DFT results

compound, symmetry, functional, result
Cu4Zn2SnPbS8, Pm, PET-OMAD-S (machine-learned potential), volume of the conventional unit cell (Z = 1) 316.2 Å³
MnCuTe2, P4/mmm, DFT-PBEsol, volume of the conventional unit cell (4 atoms) 83.46 Å³; volume per atom 20.87 Å³